Computed values

- DyCuS2 [Pnma]: r²SCAN isochoric specific heat at 298 K 0.319 J/(g K)
- KLuS2 (potassium lutetium sulfide) [R-3m]: r²SCAN isochoric specific heat at 298 K 0.336 J/(g K)
- CuSeO4 (copper selenate) [C2/c]: r²SCAN isochoric specific heat at 298 K 0.525 J/(g K)
- Sr8V6O19 [C2]: r²SCAN+U isochoric specific heat at 298 K 0.506 J/(g K)
- CdZnTe2 [R3m]: r²SCAN+rVV10 isochoric specific heat at 298 K 0.224 J/(g K)
- K3NbS4 [Pnma]: r²SCAN+rVV10 isochoric specific heat at 298 K 0.544 J/(g K)
- Pb2MgWO6 (lead magnesium tungstate) [Pnma]: r²SCAN isochoric specific heat at 298 K 0.280 J/(g K)
- CuZn(SO4)2 [P21/c]: r²SCAN isochoric specific heat at 298 K 0.609 J/(g K)
- GaAlO3 [R32]: r²SCAN isochoric specific heat at 298 K 0.591 J/(g K)
- BaMn3(P2O7)2 [P21/c]: r²SCAN+U isochoric specific heat at 298 K 0.567 J/(g K)
- MgGeP2 (magnesium germanium phosphide) [I-42d]: r²SCAN isochoric specific heat at 298 K 0.545 J/(g K)
- La5GaSe8 [I-4]: r²SCAN+rVV10 isochoric specific heat at 298 K 0.243 J/(g K)
- WOF4 (tungsten oxytetrafluoride) [I4]: r²SCAN+rVV10 isochoric specific heat at 298 K 0.416 J/(g K)
- BaSr2MgSi2O8 [P-3m1]: r²SCAN isochoric specific heat at 298 K 0.493 J/(g K)
- Na2S4O6·2H2O [C2]: r²SCAN isochoric specific heat at 298 K 0.954 J/(g K)
- Ag2InGaSe4 [I-4]: r²SCAN+rVV10 isochoric specific heat at 298 K 0.267 J/(g K)